{"compound": "AuSn", "space_group": "Pnma, no. 62", "system": "(100) slab, outermost layer Sn, subsurface Au", "method": "r2SCAN", "WF [eV]": 4.34}
{"compound": "BaPd2SnSe4", "space_group": "I-42m", "method": "r2SCAN+rVV10", "intraband plasma frequency [eV]": 1.79, "rms electron group velocity at EF [×10⁵ m/s]": 4.11, "λ × ρ0 [×10⁻¹⁶ Ω m²]": 66.2, "min. plasma freq. [eV]": 1.18, "maximum plasma energy ħω_p [eV]": 2.03, "ρλ product along the best axis [×10⁻¹⁶ Ω m²]": 54.1}
{"compound": "4H-SiC covered by amorphous Nb0.6Dy0.4O2.1", "method": "r2SCAN with hybrid band edges", "remark": "a learned potential made the glass; 4f levels left out", "valence-band offset ΔEv (barrier for holes from the semiconductor into the insulator) [eV]": 2.36}
{"compound": "Sc3P2S", "space_group": "Immm, no. 71", "method": "r2SCAN", "theoretical density [g/cm^3]": 3.44, "ΔE vs. competing phases [meV atom⁻¹]": -7, "E_coh [eV per atom]": 5.53, "density of states at the Fermi level [per eV per atom]": 0.27}
{"compound": "PbIn4S7", "space_group": "Pmn2_1, no. 31", "method": "r2SCAN+rVV10", "S 3p electron count per atom (filled states)": 4.6, "occupied S 3p band center relative to the valence band maximum [eV]": -2.04}
{"compound": "BaSr6Ca5", "space_group": "Immm, no. 71", "method": "r2SCAN", "formation energy per atom [eV per atom]": 0.03}
{"compound": "magnesium orthotellurate", "space_group": "Ia-3, no. 206", "method": "r2SCAN", "shear modulus μ [GPa]": 87, "modulus of elasticity in tension [GPa]": 218}
{"compound": "PbFeO(BO3)", "space_group": "Pnma, no. 62", "method": "Boltzmann equation in r2SCAN+U", "coherence fraction κC/κL at room temperature (r2SCAN+U, BTE) [%]": 11.25, "average frequency-normalised phonon broadening at room temperature at the r2SCAN+U level [%]": 2.7}